DFT results

RbBiMo2O8 [P2_1/c, no. 14] by r²SCAN => electrons per atom (filled shells, Mo 4d) 3.4, band centre from the valence band top (filled shells, Mo 4d) -3.99 eV, electrons per atom (filled shells, O 2p) 4.8, band centre from the valence band top (filled shells, O 2p) -2.37 eV